{"compound": "vertical WSSe/MoTe2 heterostructure of monolayers", "method": "r2SCAN+rVV10 with HSE06 band edges", "remark": "this method failed a lab check: barrier for holes", "valence band offset (MoTe2 relative to WSSe) [eV]": 0.160}
{"compound": "SnPdAg2F8", "space_group": "P-1, #2", "system": "free carriers (electrons)", "method": "HSE06 + spin-orbit coupling", "thermoelectric power (TEP) at 600 K with doping of 1e+18 per cubic centimetre [uV/K]": -742, "thermoelectric power (TEP) at 600 K with doping of 1e+19 per cubic centimetre [uV/K]": -543, "thermoelectric power (TEP) at 600 K with doping of 1e+20 per cubic centimetre [uV/K]": -347, "thermoelectric power (TEP) at 600 K with doping of 1e+21 per cubic centimetre [uV/K]": -158}
{"compound": "In2IrSr", "space_group": "Cmcm, #63", "system": "(0 0 1) face, t_film = 12.1 Å", "method": "r2SCAN+SOC", "WF [eV]": 3.82}
{"compound": "Al4IrRhSr2", "space_group": "Amm2, #38", "method": "r2SCAN", "C44 [GPa]": 22.8, "C55 [GPa]": 29.5, "C66 [GPa]": 63.6}